Calculated properties

Zr2AlN (P63/mmc) was studied in HSE06, where its unit cell volume equals 129.8 Å³, its number of atoms in the cell equals 8 and its volume per atom equals 16.22 Å³. cesium hexaiodostannate (Fm-3m) was studied in PBE, where its unit cell volume equals 1747 Å³, its number of formula units Z equals 4 and its volume per atom equals 48.52 Å³. Within PBEsol0, Zn2Cd3S4Te (Imm2) is found to have a unit cell volume (20 atoms) of 474.3 Å³ and a volume per atom of 23.71 Å³. Fe2Cu3 (I4/mmm) was studied in EAM (force field), where its unit cell volume (10 atoms) equals 119.4 Å³. AlCuPt (Imm2) was studied in PET-OMat-S (machine-learned potential), where its unit cell volume (Z = 2) equals 82.81 Å³. Within SevenNet-0 (machine-learned potential), In2BPAs2 (Imm2) (remark: doubtful: it relaxed to a cell whose proportions differ from the given one's by over 8%) is found to have a unit cell volume of 266.6 Å³ and a number of atoms in the cell of 12. Ba5P2OSe (P4/mmm) was studied in PBEsol, where its unit cell volume (Z = 1) equals 292.8 Å³. GaZnZr4 (I422) was studied in OFR2, where its unit cell volume equals 236.2 Å³, its number of atoms in the cell equals 12 and its volume per atom equals 19.68 Å³.